Calculated properties

r²SCAN run on Ba7HgTe7 [P4/nmm, no. 129] finished: conventional cell volume (Z = 2) = 1287 Å³, volume per atom = 42.90 Å³
PBE run on CsPbF3 [I4/mcm] finished: unit-cell volume (Z = 4) = 463.0 Å³
r2SCAN+rVV10 run on AgCdInSe3 [Cm] finished: unit-cell volume (12 atoms) = 334.8 Å³
HSE06 run on Ni12MgSi3 [P4/mmm, no. 123] (remark: doubtful) finished: conventional cell volume (16 atoms) = 175.4 Å³
PET-MAD-S 1.6 (machine-learned potential) run on InGa2AlAs4 [R3m] finished: cell volume (hexagonal axes) = 581.4 Å³, number of formula units Z = 3, volume per atom = 24.22 Å³
LDA run on CuRh2Zn [I-4m2, no. 119] finished: unit cell volume = 101.3 Å³, number of formula units Z = 2
PET-MAD-S 1.6 (machine-learned potential) run on In2NP [P3m1, no. 156] finished: cell volume V (Z = 2) = 161.9 Å³
r²SCAN run on Th2AsP [P4/mmm, no. 123] finished: unit cell volume (4 atoms) = 93.80 Å³
PET-OMAD-S (machine-learned potential) run on SrLa2Al2Ge4 [Cm] finished: unit cell volume (Z = 2) = 410.7 Å³, volume per atom = 22.82 Å³
r²SCAN run on BaGe7P10 [P1, no. 1] finished: volume of the unit cell = 399.4 Å³, number of atoms in the cell = 18
r2SCAN+rVV10 run on CaSn3Te4 [Cmmm, no. 65] finished: unit cell volume (16 atoms) = 513.4 Å³
LAK run on MgScHf [I4mm, no. 107] finished: cell volume V (Z = 2) = 141.0 Å³
PBE run on MgV2O4 [Cmcm] finished: unit cell volume (28 atoms) = 269.5 Å³, volume per atom = 9.625 Å³
PET-OMat-S (machine-learned potential) run on Ti3Mn2Fe [P4/mmm, no. 123] finished: unit-cell volume = 79.00 Å³, number of formula units Z = 1, volume per atom = 13.17 Å³
r2SCAN+rVV10 run on GaTeCl [Pnma] finished: volume of the unit cell = 359.8 Å³, number of atoms in the cell = 12, volume per atom = 29.98 Å³
AM05 run on wurtzite cadmium(II) selenide [P6_3mc, no. 186] finished: unit cell volume (4 atoms) = 114.8 Å³